{"compound": "Fe2Co3In", "space_group": "No. 164", "method": "r2SCAN meta-GGA", "site magnetic moment (max.) [μ_B]": 3.03, "μ_0M_s [T]": 1.57, "Fermi-level spin polarization magnitude [%]": 8, "energetic preference for ferromagnetism over the lowest-lying alternative ordering [meV per magnetic atom]": 86}
{"compound": "junction between AlAs and GaAs (substrate: AlAs(001))", "method": "HSE06 + spin-orbit coupling", "CBO (GaAs − AlAs) [eV]": -0.118, "VBO (AlAs − GaAs) [eV]": -0.603, "calculated band gap Eg of AlAs [eV]": 1.992, "calculated band gap Eg of GaAs [eV]": 1.271, "expt.": "the interface of GaAs with AlAs: conduction band offset = 0.29 eV (AlAs's edge is the higher, 300 K), valence band offset = 0.44 eV (in size, photoemission)"}